DFT results

When the Zn-Ag-Cu compound Zn3AgCu2 [P4/mmm] is calculated with DFT-HSE06 (remark: doubtful: it relaxed to a cell whose proportions differ from the given one's by over 8%), the conventional cell volume (Z = 1) is 84.15 Å³.

When LuMgBC2 [P4/nmm] is calculated with DFT-r2SCAN, the unit cell volume (Z = 2) is 138.7 Å³ and the volume per atom is 13.87 Å³.